Within r²SCAN, CaPu2B10O19 (C2) is found to have an electron DOS effective mass of 15 m_e, an effective DOS Nc (T = 300 K) of 1.4e+21 cm^-3, an energy distance to the next-lowest conduction band with the same spin orientation of 0.00 eV, an energy separation to the opposite-spin conduction band minimum of 1.64 eV, a DOS effective mass m*_DOS (holes) of 18 m_e and an effective density of states in the valence band at 300 K of 1.9e+21 cm^-3.

Within r²SCAN, Th2PbC (R-3m) is found to have a Re(ε) at 633 nm of 2.1 and an ε″(633 nm) of 19.

Ti4Ta2Nb (P-1) was studied in r²SCAN, where its calculated E_gap with SO coupling equals 0.00 eV.

Within r²SCAN, LaSnF5 (C2/c) is found to have a n(Sn 5p) per atom summed over filled states of 0.8, a centroid of the occupied Sn 5p PDOS (E_VBM = 0) of -3.06 eV, a n(F 2p) per atom summed over filled states of 5.5 and a centroid of the occupied F 2p PDOS (E_VBM = 0) of -3.57 eV.

Within r²SCAN, bismuth scandate (R3c) is found to have a mean Bader effective charge QB of Bi of 1.91 e, a mean Bader effective charge QB of Sc of 2.09 e and a mean Bader effective charge QB of O of -1.33 e.

Al2AsBi (I-42d) was studied in TPSS (remark: doubtful: it includes the strain energy of another functional's geometry), where its formation energy per atom equals -0.15 eV per atom.

Within Boltzmann equation in r2SCAN, CuGeAsS (Pca2_1) (temperature: 300) is found to have a r2SCAN direction-averaged lattice thermal conductivity κL at 300 K of 8.89 W/m·K, a lattice thermal conductivity along the least conductive direction at 300 K (BTE, r2SCAN) of 8.36 W/m·K, a κph anisotropy ratio (max/min, 300 K, r2SCAN-BTE) of 1.10, a mean relative phonon linewidth at 300 K (BTE, r2SCAN) of 1.64 % and an off-diagonal share of the lattice thermal conductivity at 300 K from r2SCAN Boltzmann transport of 1.79 %.

ZnCo2HfO6 (C2) was studied in r2SCAN+U, where its atomic volume equals 10.6 Å3/atom.